Calculated properties

Within DFT-PBEsol, LaFe2Si [R3m] is found to have a volume of the conventional unit cell (hexagonal axes, Z = 3) of 208.3 Å³ and a volume per atom of 17.36 Å³.
Within r2SCAN+rVV10, Pb2GeBr6 [R-3m] is found to have a volume of the conventional unit cell (hexagonal axes) of 890.9 Å³, a number of formula units Z of 3 and a volume per atom of 33.00 Å³.
beta-Fe2Ge was studied in MS1 (remark: doubtful), where its volume of the conventional unit cell equals 73.17 Å³, its number of formula units Z equals 2 and its volume per atom equals 12.19 Å³.
Within WC, GaAlPAs [P3m1] is found to have a volume of the conventional unit cell (4 atoms) of 87.41 Å³ and a volume per atom of 21.85 Å³.
BaCuSb [P63/mmc] was studied in DFT-PBEsol, where its volume of the conventional unit cell (6 atoms) equals 168.4 Å³.
moissanite-6H (carborundum) was studied in DFT-r2SCAN, where its volume of the conventional unit cell equals 124.0 Å³, its number of atoms in the cell equals 12 and its volume per atom equals 10.33 Å³.
Within DFT-r2SCAN, KAg2Cl3 [Immm] is found to have a volume of the conventional unit cell (Z = 2) of 304.6 Å³ and a volume per atom of 25.39 Å³.
VAgAl2 [P4/mmm] was studied in HISS+SOC, where its volume of the conventional unit cell equals 60.43 Å³ and its number of atoms in the cell equals 4.
Na3Li3NiO4 [P63mc] was studied in PBE+U, where its volume of the conventional unit cell equals 262.0 Å³ and its number of formula units Z equals 2.
Hf3Co [Cmcm] was studied in DFT-PBEsol, where its volume of the conventional unit cell equals 295.7 Å³ and its number of atoms in the cell equals 16.
BiSc2TaO8 [Imm2] was studied in r2SCAN+rVV10, where its volume of the conventional unit cell equals 295.4 Å³, its number of formula units Z equals 2 and its volume per atom equals 12.31 Å³.
RbCdIrBrCl5 [P1] was studied in DFT-PBEsol, where its volume of the conventional unit cell (Z = 1) equals 269.0 Å³.
Within rev-vdW-DF2, InB2N3 [Amm2] is found to have a volume of the conventional unit cell (Z = 4) of 258.9 Å³.
Within PET-MAD-S 1.6 (machine-learned potential), Mg3PtGa3Ge2 [P-62m] is found to have a volume of the conventional unit cell of 159.6 Å³ and a number of atoms in the cell of 9.
Sc2Al3Ge2 [C2/m] was studied in BEEF-vdW, where its volume of the conventional unit cell equals 250.2 Å³ and its number of formula units Z equals 2.
HfZrTiS3Se3 [Cm] was studied in r2SCAN+D3(BJ), where its volume of the conventional unit cell (18 atoms) equals 409.5 Å³.
zinc-blende CdS [F-43m] was studied in PBEsol+D3(BJ), where its volume of the conventional unit cell equals 190.2 Å³, its number of atoms in the cell equals 8 and its volume per atom equals 23.77 Å³.
Within Stillinger-Weber (force field), R8 Si [R-3] is found to have a volume of the conventional unit cell (hexagonal axes, 24 atoms) of 431.9 Å³.
Within DFT-r2SCAN, K2SrP4O12 [I-4] is found to have a volume of the conventional unit cell of 562.4 Å³ and a number of atoms in the cell of 38.
Within SevenNet-l3i5 (machine-learned potential), CaSr3O8 [R-3] is found to have a volume of the conventional unit cell (hexagonal axes) of 557.4 Å³, a number of formula units Z of 3 and a volume per atom of 15.48 Å³.
La2Pt2Sn [P2/m] was studied in DFT-PBEsol, where its volume of the conventional unit cell (Z = 1) equals 121.8 Å³.
Within r2SCAN+rVV10, BaMgPb [P4/nmm] is found to have a volume of the conventional unit cell (6 atoms) of 201.2 Å³.
PaIr3B2 [P4/mmm] was studied in DFT-r2SCAN, where its volume of the conventional unit cell equals 90.84 Å³ and its number of formula units Z equals 1.
Sr3Cu5O10 [P-1] was studied in DFT-r2SCAN, where its volume of the conventional unit cell (Z = 1) equals 248.2 Å³.
Within DFT-PBEsol, TiMoCo2Si2 [Pmc21] is found to have a volume of the conventional unit cell of 148.2 Å³ and a number of formula units Z of 2.
Within DFT-r2SCAN, CaLaPt2As2 [P-3m1] is found to have a volume of the conventional unit cell (Z = 1) of 131.9 Å³.
InAl2PAs2 [Imm2] was studied in DFT-PBE, where its volume of the conventional unit cell (Z = 2) equals 292.5 Å³.
Pt2CdCu [P4mm] was studied in DFT-PBEsol, where its volume of the conventional unit cell equals 59.83 Å³ and its number of atoms in the cell equals 4.
Within PW91, PbSrSn2O6 [Fm-3m] is found to have a volume of the conventional unit cell (40 atoms) of 556.9 Å³.
Within DFT-PBEsol, RuNi3Ge2Si2 [Pm] is found to have a volume of the conventional unit cell of 102.8 Å³, a number of formula units Z of 1 and a volume per atom of 12.85 Å³.
CdZn3SSe3 [P3m1] was studied in DFT-r2SCAN, where its volume of the conventional unit cell (8 atoms) equals 186.8 Å³ and its volume per atom equals 23.35 Å³.
Within MACE-MPA-0+D3(BJ) (machine-learned potential), Mo2S3Se [P3m1] is found to have a volume of the conventional unit cell of 109.9 Å³ and a number of formula units Z of 1.